Simulation summary

Formula; Symmetry; Case; Theory; Remark; Result
PtCuW2; Pmmm; -; DFT (PBEsol); -; V/N 14.4 Å3/atom
TaDyO4; P-1; -; HSE06 hybrid DFT; 4f levels left out; "calculated E_g^dir 5.51 eV; calculated SOC-corrected band gap 5.27 eV"
Cu4TiAgPt4; Pmmm; -1.5% (100) biaxial strain; EAM (force field); "doubtful: it relaxed to a cell whose proportions differ from the given one's by over 8%; without LO-TO splitting"; ω_max(Γ) 269 cm-1
In2C; P63/mmc; -; r2SCAN meta-GGA; -; E_form 0.67 eV per atom
Cu2AgTlF8; I422; -; r2SCAN+U; -; total magnetic moment per atom 0.00 Bohr magnetons per atom
Sc2CdSe4; P-42m; -; r2SCAN meta-GGA; without LO-TO splitting; ω_max(Γ) 286 cm-1
CrYO4F; C2/m; -; r2SCAN shifted to the HSE06 gap; -; "index of refraction for b-polarized light (589 nm) 1.94; n (E ∥ a, λ = 589 nm) 2.05; n(589 nm, E ⊥ ab) 2.08"
Au2Cu8Si; -; (100) film, about 13 Å thick (on the ordered crystal's own axes), with Li for the outermost Au; HSE06 hybrid DFT; -; density of electronic states g(E) within roughly 0.2 eV on either side of the Fermi level 0.260 states/eV per atom
ordered CoSe0.5S1.5; P-3m1; -; r2SCAN+rVV10; -; interband ε_2 averaged over 800–2500 nm 25
Mo3KTe3; P63/m; (11-20) surface, outermost layer Te, subsurface Te and Mo; r2SCAN+rVV10; -; vacuum work function 3.92 eV
NiPtAl2; P4/mmm; -; DFT (PBEsol); -; V/N 13.1 Å3/atom
Ga4Co5La2; Fmmm; -; r2SCAN meta-GGA; -; "J_s 0.22 T; Fermi-level spin polarization 12 %"
trigonal BiF3; -; -; r2SCAN meta-GGA; -; ΔE(VB1–VB2) 0.00 eV
BaNa2Si2O6; P21; -; r2SCAN meta-GGA; -; "main component V_zz of the EFG tensor at Ba 10.1 ×10²¹ V/m²; EFG asymmetry (Ba) 0.08; magnitude of the Ba quadrupole coupling constant 57.8 MHz; frequency of the uppermost Ba NQR line 28.9 MHz"
Ni9TiGe2; P4/mmm; -; r2SCAN meta-GGA; -; bulk modulus 214 GPa
Zn4AsPN6; Cm; +1% (010) biaxial strain; r2SCAN meta-GGA; -; "energy relative to the unstrained structure 2.424 meV atom⁻¹; avg. in-plane stress (+ = tension) 3.513 GPa"
Zn3PdNi2; P4/mmm; -; HSE06 hybrid DFT; -; E_form -0.39 eV per atom
Cr4AlSe8; F-43m; T/K = 300; r2SCAN meta-GGA; -; "third-order anharmonic force in classically sampled thermal configurations as a percent of the harmonic force 19; percent 4-phonon contribution to τ⁻¹ of heat-carrying phonons 6; percent of lattice heat conduction due to interband phonon tunneling 2"
Cd3S2Te; P63mc; -; r2SCAN meta-GGA; -; E_form -0.69 eV per atom
Ir2S3; Pbcn; -; revPBE+D3; -; "cell parameter a 8.405 Å; unit-cell edge length b 5.981 Å; cell parameter along the c axis 6.104 Å"
Sc2Rh3Sn; P-3m1; -; r2SCAN meta-GGA; -; "reflectance at 450 nm 35 %; reflectance at 550 nm 43 %; reflectance at 633 nm 47 %; reflectance at 650 nm 47 %"
F-43m AlSb(110) deposited on I4/mmm Ca4Sb2O(001); -; -; r2SCAN+rVV10 with HSE06 band edges; -; "valence band lineup (AlSb measured from Ca4Sb2O) 0.0670 eV; conduction band lineup (AlSb measured from Ca4Sb2O) 0.257 eV"
CdHgNa2F8; P-1; -; HSE06 hybrid DFT; -; "max. abs. magnetic moment per Hg atom (within atomic spheres) 0.34 μ_B; max. abs. magnetic moment per F atom (within atomic spheres) 0.20 μ_B; max. abs. magnetic moment per Cd atom (within atomic spheres) 0.19 μ_B"
AgPd8Sb2; Immm; -; r2SCAN meta-GGA; -; worst-axis resistivity scaling figure of merit ρ_0 × λ 19.9 ×10⁻¹⁶ Ω m²